anti-Ruddlesden-Popper Ca4Sb2O (I4/mmm), Sb on O's site, in the growth that favours it most; r2SCAN+rVV10 with HSE06 band edges (remark: further charges may be stable); formation energy with Fermi level at valence band top (charge +2) 3.08 eV; formation energy with Fermi level at valence band top (charge +1) 3.85 eV; formation energy with Fermi level at valence band top (charge 0) 4.73 eV; formation energy with Fermi level at valence band top (charge -1) 5.24 eV